orthorhombic Sb2S2BrI [Pmn21], free-standing 2D crystal, 2-layer slab by PBE+D3(BJ) -> cleaving energy 0.5 J/m^2